Simulation summary

| compound | symmetry | case | theory | remark | result |
|---|---|---|---|---|---|
| K2PdH4 | I4/mmm | electron transport | HSE06 + spin-orbit coupling | - | (S²σ/τ)_max at T = 300 K 7.2 ×10¹⁰ W/(m K² s); (S²σ/τ)_max at T = 600 K 25 ×10¹⁰ W/(m K² s); (S²σ/τ)_max at T = 900 K 46 ×10¹⁰ W/(m K² s) |
| Cu2MgSiTe4 | I-42m | p-type carriers | r2SCAN + spin-orbit coupling | The undoped crystal's own electrons and holes change the coefficient by 10 μV/K or more up to 10¹⁸ per cm³ at 900 K, and the second set's often at heavier doping and lower temperature too. Those values hang on the gap, and on giving electrons and holes the same relaxation time. r2SCAN usually makes a gap too narrow. HSE06 gives these bands a gap of 1.37 eV | (S²σ/τ)_max at T = 300 K 5.7 ×10¹⁰ W/(m K² s); (S²σ/τ)_max at T = 600 K 22 ×10¹⁰ W/(m K² s); (S²σ/τ)_max at T = 900 K 43 ×10¹⁰ W/(m K² s) |
| YBiO4 | P2/c | p-type carriers | r2SCAN + spin-orbit coupling | The undoped crystal's own electrons and holes change the coefficient by 10 μV/K or more up to 10¹⁸ per cm³ at 900 K, and the second set's often at heavier doping and lower temperature too. Those values hang on the gap, and on giving electrons and holes the same relaxation time. r2SCAN usually makes a gap too narrow. HSE06 gives these bands a gap of 2.20 eV | (S²σ/τ)_max at T = 300 K 8.6 ×10¹⁰ W/(m K² s); (S²σ/τ)_max at T = 600 K 16 ×10¹⁰ W/(m K² s); (S²σ/τ)_max at T = 900 K 23 ×10¹⁰ W/(m K² s) |
| SrCaZnBi2 | Cmc21 | electron transport | r2SCAN + spin-orbit coupling | The undoped crystal's own electrons and holes change the coefficient by 10 μV/K or more up to 10¹⁹ per cm³ at 300 K, up to 10²⁰ at 600 K and up to 10²⁰ at 900 K, and the second set's often at heavier doping and lower temperature too. Those values hang on the overlap, and on giving electrons and holes the same relaxation time. r2SCAN can close a real gap. HSE06 gives these bands no gap | (S²σ/τ)_max at T = 300 K 3.1 ×10¹⁰ W/(m K² s); (S²σ/τ)_max at T = 600 K 10 ×10¹⁰ W/(m K² s); (S²σ/τ)_max at T = 900 K 18 ×10¹⁰ W/(m K² s) |
| CaLaCuSe2S | Cmcm | electrons | r2SCAN + spin-orbit coupling | - | (S²σ/τ)_max at T = 300 K 4.6 ×10¹⁰ W/(m K² s); (S²σ/τ)_max at T = 600 K 12 ×10¹⁰ W/(m K² s); (S²σ/τ)_max at T = 900 K 21 ×10¹⁰ W/(m K² s) |
| Sn(PF6)F | P1 | electron transport | HSE06 + spin-orbit coupling | - | (S²σ/τ)_max at T = 300 K 6.5 ×10¹⁰ W/(m K² s); (S²σ/τ)_max at T = 600 K 15 ×10¹⁰ W/(m K² s); (S²σ/τ)_max at T = 900 K 20 ×10¹⁰ W/(m K² s) |
| In2Sn3S7 | P21/m | p-type carriers | HSE06 + spin-orbit coupling | - | (S²σ/τ)_max at T = 300 K 4.7 ×10¹⁰ W/(m K² s); (S²σ/τ)_max at T = 600 K 8.3 ×10¹⁰ W/(m K² s); (S²σ/τ)_max at T = 900 K 12 ×10¹⁰ W/(m K² s) |
| stillwellite-type SrBAsO5 | - | p-type carriers | HSE06 + spin-orbit coupling | - | (S²σ/τ)_max at T = 300 K 21 ×10¹⁰ W/(m K² s); (S²σ/τ)_max at T = 600 K 29 ×10¹⁰ W/(m K² s); (S²σ/τ)_max at T = 900 K 33 ×10¹⁰ W/(m K² s) |
| CaBi6V4O20 | P-1 | p-type carriers | r2SCAN + spin-orbit coupling | - | (S²σ/τ)_max at T = 300 K 8.8 ×10¹⁰ W/(m K² s); (S²σ/τ)_max at T = 600 K 9.2 ×10¹⁰ W/(m K² s); (S²σ/τ)_max at T = 900 K 9.3 ×10¹⁰ W/(m K² s) |
| Zr(AsO4)F | C2/m | electron transport | r2SCAN + spin-orbit coupling | - | (S²σ/τ)_max at T = 300 K 18 ×10¹⁰ W/(m K² s); (S²σ/τ)_max at T = 600 K 29 ×10¹⁰ W/(m K² s); (S²σ/τ)_max at T = 900 K 34 ×10¹⁰ W/(m K² s) |
| Mg6Sn2Si | Immm | holes | HSE06 + spin-orbit coupling | - | (S²σ/τ)_max at T = 300 K 9.8 ×10¹⁰ W/(m K² s); (S²σ/τ)_max at T = 600 K 32 ×10¹⁰ W/(m K² s); (S²σ/τ)_max at T = 900 K 59 ×10¹⁰ W/(m K² s) |
| Ba2MgBiSb | Cmc21 | p-type carriers | r2SCAN + spin-orbit coupling | The undoped crystal's own electrons and holes change the coefficient by 10 μV/K or more up to 10¹⁸ per cm³ at 900 K, and the second set's often at heavier doping and lower temperature too. Those values hang on the gap, and on giving electrons and holes the same relaxation time. r2SCAN usually makes a gap too narrow. HSE06 gives these bands a gap of 0.82 eV | (S²σ/τ)_max at T = 300 K 4.6 ×10¹⁰ W/(m K² s); (S²σ/τ)_max at T = 600 K 12 ×10¹⁰ W/(m K² s); (S²σ/τ)_max at T = 900 K 18 ×10¹⁰ W/(m K² s) |
| BaAg2GeS4 | I-42m | electron transport | r2SCAN + spin-orbit coupling | - | (S²σ/τ)_max at T = 300 K 2.0 ×10¹⁰ W/(m K² s); (S²σ/τ)_max at T = 600 K 6.4 ×10¹⁰ W/(m K² s); (S²σ/τ)_max at T = 900 K 13 ×10¹⁰ W/(m K² s) |
| ilmenite-type AgSbO3 | - | p-type carriers | r2SCAN + spin-orbit coupling | The undoped crystal's own electrons and holes change the coefficient by 10 μV/K or more up to 10¹⁹ per cm³ at 600 K and up to 10²⁰ at 900 K, and the second set's often at heavier doping and lower temperature too. Those values, of which some even have their sign reversed, hang on the gap, and on giving electrons and holes the same relaxation time. r2SCAN usually makes a gap too narrow. HSE06 gives these bands a gap of 1.79 eV | (S²σ/τ)_max at T = 300 K 31 ×10¹⁰ W/(m K² s); (S²σ/τ)_max at T = 600 K 40 ×10¹⁰ W/(m K² s); (S²σ/τ)_max at T = 900 K 38 ×10¹⁰ W/(m K² s) |
| Sr3Y2O6 | I4/mmm | electrons | HSE06 + spin-orbit coupling | - | (S²σ/τ)_max at T = 300 K 2.6 ×10¹⁰ W/(m K² s); (S²σ/τ)_max at T = 600 K 7.3 ×10¹⁰ W/(m K² s); (S²σ/τ)_max at T = 900 K 14 ×10¹⁰ W/(m K² s) |
| In2Te2Se | I41md | p-type carriers | HSE06 + spin-orbit coupling | - | maximum PF/τ at 300 K with a Seebeck coefficient of at least 100 μV/K in magnitude 5.9 ×10¹⁰ W/(m K² s) |